crystal & space group & functional & result \\
\hline
cubic Laves phase Al$_{2}$La & - & LDA & volume of the conventional unit cell 513.8 Å³; number of atoms in the cell 24 \\
LaCe2O4Br & P2/m & r2SCAN+U & volume of the conventional unit cell (8 atoms) 157.0 Å³; volume per atom 19.62 Å³ \\
CGe$_{2}$Mo$_{2}$Sr & P4/mmm, no. 123 & PBEsol & volume of the conventional unit cell 101.0 Å³; number of formula units Z 1 \\
η-AuSn$_{4}$ & Ccce, no. 68 & r2SCAN+rVV10 & volume of the conventional unit cell (20 atoms) 500.6 Å³; volume per atom 25.03 Å³ \\
CaCo2As2 & I4/mmm & MACE-MPA-0 (machine-learned potential) & volume of the conventional unit cell 165.5 Å³; number of formula units Z 2 \\
As$_{2}$BaCa$_{2}$O$_{8}$ & R$\bar{3}$m, no. 166 & HSE06 & volume of the conventional unit cell (hexagonal axes) 528.5 Å³; number of formula units Z 3 \\
Cd$_{4}$CsI$_{3}$Sb$_{2}$ & P$\bar{4}$m2, no. 115 & r2SCAN+rVV10 & volume of the conventional unit cell 390.3 Å³; number of atoms in the cell 10; volume per atom 39.03 Å³ \\
Ge$_{2}$Na$_{2}$S$_{6}$Zn & Cc, no. 9 & r2SCAN & volume of the conventional unit cell (Z = 4) 1030 Å³ \\
thio-LISICON GeLi$_{4}$S$_{4}$ & - & r2SCANh & volume of the conventional unit cell 669.2 Å³; number of formula units Z 4 \\
BeS$_{3}$TeZn$_{3}$ & R3m, no. 160 & HSE06 & volume of the conventional unit cell (hexagonal axes, 24 atoms) 491.3 Å³ \\
defect chalcopyrite CdAl2Se4 & I-4 & r2SCAN+rVV10 & volume of the conventional unit cell 357.4 Å³; number of atoms in the cell 14 \\
KBa3Ge4 & P2/m & r2SCAN & volume of the conventional unit cell (Z = 2) 524.0 Å³; volume per atom 32.75 Å³ \\
KTl2TiCl6 & P-1 & r2SCAN+U+rVV10 & volume of the conventional unit cell 284.9 Å³; number of atoms in the cell 10 \\
As$_{3}$BiLa$_{6}$Sb$_{2}$ & C2, no. 5 & PBEsol & volume of the conventional unit cell 749.9 Å³; number of atoms in the cell 24; volume per atom 31.25 Å³ \\
Al$_{2}$Li$_{2}$Mg$_{3}$Se$_{5}$Te$_{2}$ & P$\bar{3}$m1, no. 164 & r2SCAN+rVV10 & volume of the conventional unit cell 331.5 Å³; number of formula units Z 1 \\
SrSnP & P21/m & vdW-DF2 & volume of the conventional unit cell 185.3 Å³; number of formula units Z 2 \\